Simulation summary

HSE06 + spin-orbit coupling run on Hg2SnSiP4 in I-4, holes finished: S (300 K, doping 1e+18 cm⁻³) = 511 μV K⁻¹, S (300 K, doping 1e+19 cm⁻³) = 322 μV K⁻¹, S (300 K, doping 1e+20 cm⁻³) = 162 μV K⁻¹, S (300 K, doping 1e+21 cm⁻³) = 55 μV K⁻¹
r2SCAN + spin-orbit coupling run on EuGe2-type calcium disilicide, electron transport (remark: The undoped crystal's own electrons and holes change the coefficient by 10 μV/K or more up to 10²¹ per cm³ at 300 K, up to 10²¹ at 600 K and up to 10²¹ at 900 K, and the second set's often at heavier doping and lower temperature too. Those values hang on the overlap, and on giving electrons and holes the same relaxation time. r2SCAN can close a real gap) finished: S (300 K, doping 1e+18 cm⁻³) = -11 μV K⁻¹, S (300 K, doping 1e+19 cm⁻³) = -11 μV K⁻¹, S (300 K, doping 1e+20 cm⁻³) = -11 μV K⁻¹, S (300 K, doping 1e+21 cm⁻³) = -12 μV K⁻¹
r2SCAN + spin-orbit coupling run on SrTeS2 in C2/c, electrons (remark: The undoped crystal's own electrons and holes change the coefficient by 10 μV/K or more up to 10¹⁸ per cm³ at 900 K, and the second set's often at heavier doping and lower temperature too. Those values hang on the gap, and on giving electrons and holes the same relaxation time. r2SCAN usually makes a gap too narrow. HSE06 gives these bands a gap of 1.45 eV) finished: S (300 K, doping 1e+18 cm⁻³) = -446 μV K⁻¹, S (300 K, doping 1e+19 cm⁻³) = -252 μV K⁻¹, S (300 K, doping 1e+20 cm⁻³) = -100 μV K⁻¹, S (300 K, doping 1e+21 cm⁻³) = -50 μV K⁻¹
HSE06 + spin-orbit coupling run on Cu2MoO4 in Fd-3m, cubic, electron transport finished: S (300 K, doping 1e+18 cm⁻³) = -672 μV K⁻¹, S (300 K, doping 1e+19 cm⁻³) = -475 μV K⁻¹, S (300 K, doping 1e+20 cm⁻³) = -285 μV K⁻¹, S (300 K, doping 1e+21 cm⁻³) = -148 μV K⁻¹
r2SCAN + spin-orbit coupling run on BiCuO3 in Pnma, electrons (remark: The undoped crystal's own electrons and holes change the coefficient by 10 μV/K or more up to 10¹⁸ per cm³ at 600 K and up to 10¹⁹ at 900 K, and the second set's often at heavier doping and lower temperature too. Those values hang on the gap, and on giving electrons and holes the same relaxation time. r2SCAN usually makes a gap too narrow) finished: S (300 K, doping 1e+18 cm⁻³) = -698 μV K⁻¹, S (300 K, doping 1e+19 cm⁻³) = -500 μV K⁻¹, S (300 K, doping 1e+20 cm⁻³) = -305 μV K⁻¹, S (300 K, doping 1e+21 cm⁻³) = -126 μV K⁻¹
HSE06 + spin-orbit coupling run on bismuth niobate (BiNbO4) in I41/a, tetragonal, hole transport finished: S (300 K, doping 1e+18 cm⁻³) = 663 μV K⁻¹, S (300 K, doping 1e+19 cm⁻³) = 465 μV K⁻¹, S (300 K, doping 1e+20 cm⁻³) = 269 μV K⁻¹, S (300 K, doping 1e+21 cm⁻³) = 91 μV K⁻¹
r2SCAN + spin-orbit coupling run on Al4La4O15SrTi in Cmmm, orthorhombic, hole transport finished: S (300 K, doping 1e+18 cm⁻³) = 714 μV K⁻¹, S (300 K, doping 1e+19 cm⁻³) = 516 μV K⁻¹, S (300 K, doping 1e+20 cm⁻³) = 321 μV K⁻¹, S (300 K, doping 1e+21 cm⁻³) = 139 μV K⁻¹
r2SCAN + spin-orbit coupling run on NaAlF4 in Cmcm, electrons finished: S (300 K, doping 1e+18 cm⁻³) = -424 μV K⁻¹, S (300 K, doping 1e+19 cm⁻³) = -231 μV K⁻¹, S (300 K, doping 1e+20 cm⁻³) = -78 μV K⁻¹
HSE06 + spin-orbit coupling run on CsSrF3 in Pm-3m, electrons finished: S (300 K, doping 1e+18 cm⁻³) = -395 μV K⁻¹, S (300 K, doping 1e+19 cm⁻³) = -205 μV K⁻¹, S (300 K, doping 1e+20 cm⁻³) = -64 μV K⁻¹
HSE06 + spin-orbit coupling run on SiO2 in Cc, holes finished: S (300 K, doping 1e+18 cm⁻³) = 732 μV K⁻¹, S (300 K, doping 1e+19 cm⁻³) = 534 μV K⁻¹, S (300 K, doping 1e+20 cm⁻³) = 338 μV K⁻¹, S (300 K, doping 1e+21 cm⁻³) = 151 μV K⁻¹
r2SCAN + spin-orbit coupling run on CdInSbS in R3m, electrons (remark: The undoped crystal's own electrons and holes change the coefficient by 10 μV/K or more up to 10¹⁹ per cm³ at 300 K, up to 10¹⁹ at 600 K and up to 10²⁰ at 900 K, and the second set's often at heavier doping and lower temperature too. Those values, of which some even have their sign reversed, hang on the gap, and on giving electrons and holes the same relaxation time. r2SCAN usually makes a gap too narrow. HSE06 gives these bands a gap of 0.04 eV) finished: S (300 K, doping 1e+18 cm⁻³) = 25 μV K⁻¹, S (300 K, doping 1e+19 cm⁻³) = -95 μV K⁻¹, S (300 K, doping 1e+20 cm⁻³) = -33 μV K⁻¹
r2SCAN + spin-orbit coupling run on LiBiPd2O4 in P4/nmm, electrons (remark: The undoped crystal's own electrons and holes change the coefficient by 10 μV/K or more up to 10¹⁸ per cm³ at 600 K and up to 10¹⁹ at 900 K, and the second set's often at heavier doping and lower temperature too. Those values hang on the gap, and on giving electrons and holes the same relaxation time. r2SCAN usually makes a gap too narrow. HSE06 gives these bands a gap of 1.66 eV) finished: S (300 K, doping 1e+18 cm⁻³) = -463 μV K⁻¹, S (300 K, doping 1e+19 cm⁻³) = -269 μV K⁻¹, S (300 K, doping 1e+20 cm⁻³) = -104 μV K⁻¹, S (300 K, doping 1e+21 cm⁻³) = -27 μV K⁻¹
r2SCAN + spin-orbit coupling run on MgS2O7 in P-1, electrons finished: S (300 K, doping 1e+18 cm⁻³) = -434 μV K⁻¹, S (300 K, doping 1e+19 cm⁻³) = -241 μV K⁻¹, S (300 K, doping 1e+20 cm⁻³) = -84 μV K⁻¹, S (300 K, doping 1e+21 cm⁻³) = -18 μV K⁻¹
HSE06 + spin-orbit coupling run on F6PdZn in R-3, rhombohedral, electron transport finished: S (300 K, doping 1e+18 cm⁻³) = -732 μV K⁻¹, S (300 K, doping 1e+19 cm⁻³) = -534 μV K⁻¹, S (300 K, doping 1e+20 cm⁻³) = -337 μV K⁻¹, S (300 K, doping 1e+21 cm⁻³) = -151 μV K⁻¹
r2SCAN + spin-orbit coupling run on HPC-bismuth oxide, electron transport finished: S (300 K, doping 1e+18 cm⁻³) = -422 μV K⁻¹, S (300 K, doping 1e+19 cm⁻³) = -229 μV K⁻¹, S (300 K, doping 1e+20 cm⁻³) = -106 μV K⁻¹, S (300 K, doping 1e+21 cm⁻³) = -36 μV K⁻¹
r2SCAN + spin-orbit coupling run on ordered Bi2Se1.5S1.5 in Pmc21, orthorhombic, hole transport (remark: The undoped crystal's own electrons and holes change the coefficient by 10 μV/K or more up to 10¹⁹ per cm³ at 900 K, and the second set's often at heavier doping and lower temperature too. Those values hang on the gap, and on giving electrons and holes the same relaxation time. r2SCAN usually makes a gap too narrow. HSE06 gives these bands a gap of 1.11 eV) finished: S (300 K, doping 1e+18 cm⁻³) = 516 μV K⁻¹, S (300 K, doping 1e+19 cm⁻³) = 321 μV K⁻¹, S (300 K, doping 1e+20 cm⁻³) = 146 μV K⁻¹, S (300 K, doping 1e+21 cm⁻³) = 45 μV K⁻¹
r2SCAN + spin-orbit coupling run on Hg2SnSiAs4 in I-4, holes (remark: The undoped crystal's own electrons and holes change the coefficient by 10 μV/K or more up to 10¹⁹ per cm³ at 300 K, up to 10²⁰ at 600 K and up to 10²⁰ at 900 K, and the second set's often at heavier doping and lower temperature too. Those values, of which some even have their sign reversed, hang on the gap, and on giving electrons and holes the same relaxation time. r2SCAN usually makes a gap too narrow) finished: S (300 K, doping 1e+18 cm⁻³) = -18 μV K⁻¹, S (300 K, doping 1e+19 cm⁻³) = 182 μV K⁻¹, S (300 K, doping 1e+20 cm⁻³) = 117 μV K⁻¹, S (300 K, doping 1e+21 cm⁻³) = 43 μV K⁻¹
HSE06 + spin-orbit coupling run on HfO6Sr4 in R-3c, rhombohedral, electron transport finished: S (300 K, doping 1e+18 cm⁻³) = -692 μV K⁻¹, S (300 K, doping 1e+19 cm⁻³) = -494 μV K⁻¹, S (300 K, doping 1e+20 cm⁻³) = -300 μV K⁻¹, S (300 K, doping 1e+21 cm⁻³) = -118 μV K⁻¹
r2SCAN + spin-orbit coupling run on ordered Ba0.25Sr0.75BiO3 in P1, triclinic, hole transport (remark: The undoped crystal's own electrons and holes change the coefficient by 10 μV/K or more up to 10¹⁸ per cm³ at 600 K and up to 10¹⁹ at 900 K, and the second set's often at heavier doping and lower temperature too. Those values, of which some even have their sign reversed, hang on the gap, and on giving electrons and holes the same relaxation time. r2SCAN usually makes a gap too narrow. HSE06 gives these bands a gap of 0.96 eV) finished: S (300 K, doping 1e+18 cm⁻³) = 616 μV K⁻¹, S (300 K, doping 1e+19 cm⁻³) = 418 μV K⁻¹, S (300 K, doping 1e+20 cm⁻³) = 228 μV K⁻¹, S (300 K, doping 1e+21 cm⁻³) = 82 μV K⁻¹
r2SCAN + spin-orbit coupling run on C12H12F4O8Zn in P-1, triclinic, electron transport finished: S (300 K, doping 1e+18 cm⁻³) = -663 μV K⁻¹, S (300 K, doping 1e+19 cm⁻³) = -465 μV K⁻¹, S (300 K, doping 1e+20 cm⁻³) = -268 μV K⁻¹, S (300 K, doping 1e+21 cm⁻³) = -75 μV K⁻¹
r2SCAN + spin-orbit coupling run on Ag2BiS4Sc in P2/m, monoclinic, electron transport (remark: The undoped crystal's own electrons and holes change the coefficient by 10 μV/K or more up to 10¹⁸ per cm³ at 900 K, and the second set's often at heavier doping and lower temperature too. Those values hang on the gap, and on giving electrons and holes the same relaxation time. r2SCAN usually makes a gap too narrow. HSE06 gives these bands a gap of 1.15 eV) finished: S (300 K, doping 1e+18 cm⁻³) = -467 μV K⁻¹, S (300 K, doping 1e+19 cm⁻³) = -280 μV K⁻¹, S (300 K, doping 1e+20 cm⁻³) = -149 μV K⁻¹, S (300 K, doping 1e+21 cm⁻³) = -61 μV K⁻¹
r2SCAN + spin-orbit coupling run on silver hexafluoroarsenate (AgAsF6) in R-3, rhombohedral, hole transport (remark: The holes are so heavy that they may hop rather than move in bands, which the calculation assumes) finished: S (300 K, doping 1e+18 cm⁻³) = 890 μV K⁻¹, S (300 K, doping 1e+19 cm⁻³) = 692 μV K⁻¹, S (300 K, doping 1e+20 cm⁻³) = 493 μV K⁻¹, S (300 K, doping 1e+21 cm⁻³) = 293 μV K⁻¹
HSE06 + spin-orbit coupling run on Ba3P4 in Fdd2, electrons finished: S (300 K, doping 1e+18 cm⁻³) = -496 μV K⁻¹, S (300 K, doping 1e+19 cm⁻³) = -304 μV K⁻¹, S (300 K, doping 1e+20 cm⁻³) = -143 μV K⁻¹, S (300 K, doping 1e+21 cm⁻³) = -44 μV K⁻¹
HSE06 + spin-orbit coupling run on AgC3N2H6S in P-1, triclinic, hole transport finished: S (300 K, doping 1e+18 cm⁻³) = 708 μV K⁻¹, S (300 K, doping 1e+19 cm⁻³) = 510 μV K⁻¹, S (300 K, doping 1e+20 cm⁻³) = 313 μV K⁻¹, S (300 K, doping 1e+21 cm⁻³) = 129 μV K⁻¹
r2SCAN + spin-orbit coupling run on beta1-AlCu3, hole transport (remark: The undoped crystal's own electrons and holes change the coefficient by 10 μV/K or more up to 10²¹ per cm³ at 300 K, up to 10²¹ at 600 K and up to 10²¹ at 900 K, and the second set's often at heavier doping and lower temperature too. Those values hang on the overlap, and on giving electrons and holes the same relaxation time. r2SCAN can close a real gap) finished: S (300 K, doping 1e+18 cm⁻³) = 0 μV K⁻¹, S (300 K, doping 1e+19 cm⁻³) = 0 μV K⁻¹, S (300 K, doping 1e+20 cm⁻³) = 0 μV K⁻¹, S (300 K, doping 1e+21 cm⁻³) = 0 μV K⁻¹
r2SCAN + spin-orbit coupling run on MgMo3S4 in P-1, triclinic, electron transport (remark: The undoped crystal's own electrons and holes change the coefficient by 10 μV/K or more up to 10¹⁸ per cm³ at 900 K, and the second set's often at heavier doping and lower temperature too. Those values hang on the gap, and on giving electrons and holes the same relaxation time. r2SCAN usually makes a gap too narrow. HSE06 gives these bands a gap of 1.89 eV) finished: S (300 K, doping 1e+18 cm⁻³) = -610 μV K⁻¹, S (300 K, doping 1e+19 cm⁻³) = -414 μV K⁻¹, S (300 K, doping 1e+20 cm⁻³) = -229 μV K⁻¹, S (300 K, doping 1e+21 cm⁻³) = -77 μV K⁻¹
r2SCAN + spin-orbit coupling run on α-yttrium fluorosulfide, hole transport finished: S (300 K, doping 1e+18 cm⁻³) = 530 μV K⁻¹, S (300 K, doping 1e+19 cm⁻³) = 336 μV K⁻¹, S (300 K, doping 1e+20 cm⁻³) = 168 μV K⁻¹, S (300 K, doping 1e+21 cm⁻³) = 69 μV K⁻¹
r2SCAN + spin-orbit coupling run on Cs2Au2SnS4 in Fddd, holes finished: S (300 K, doping 1e+18 cm⁻³) = 674 μV K⁻¹, S (300 K, doping 1e+19 cm⁻³) = 476 μV K⁻¹, S (300 K, doping 1e+20 cm⁻³) = 281 μV K⁻¹, S (300 K, doping 1e+21 cm⁻³) = 104 μV K⁻¹
HSE06 + spin-orbit coupling run on C6H6AgBF4N4 in Pc, monoclinic, electron transport finished: S (300 K, doping 1e+18 cm⁻³) = -688 μV K⁻¹, S (300 K, doping 1e+19 cm⁻³) = -489 μV K⁻¹, S (300 K, doping 1e+20 cm⁻³) = -290 μV K⁻¹, S (300 K, doping 1e+21 cm⁻³) = -86 μV K⁻¹
r2SCAN + spin-orbit coupling run on Cl6TeTl2 in Fm-3m, cubic, hole transport finished: S (300 K, doping 1e+18 cm⁻³) = 741 μV K⁻¹, S (300 K, doping 1e+19 cm⁻³) = 542 μV K⁻¹, S (300 K, doping 1e+20 cm⁻³) = 343 μV K⁻¹, S (300 K, doping 1e+21 cm⁻³) = 140 μV K⁻¹
r2SCAN + spin-orbit coupling run on CuHfScSe4 in Imma, orthorhombic, electron transport (remark: The undoped crystal's own electrons and holes change the coefficient by 10 μV/K or more up to 10¹⁹ per cm³ at 300 K, up to 10¹⁹ at 600 K and up to 10²⁰ at 900 K, and the second set's often at heavier doping and lower temperature too. Those values hang on the gap, and on giving electrons and holes the same relaxation time. r2SCAN usually makes a gap too narrow. HSE06 gives these bands a gap of 0.47 eV) finished: S (300 K, doping 1e+18 cm⁻³) = -33 μV K⁻¹, S (300 K, doping 1e+19 cm⁻³) = -103 μV K⁻¹, S (300 K, doping 1e+20 cm⁻³) = -47 μV K⁻¹
HSE06 + spin-orbit coupling run on α-AlF3 in R-3c, holes (remark: The holes are so heavy that they may hop rather than move in bands, which the calculation assumes) finished: S (300 K, doping 1e+18 cm⁻³) = 808 μV K⁻¹, S (300 K, doping 1e+19 cm⁻³) = 609 μV K⁻¹, S (300 K, doping 1e+20 cm⁻³) = 413 μV K⁻¹, S (300 K, doping 1e+21 cm⁻³) = 230 μV K⁻¹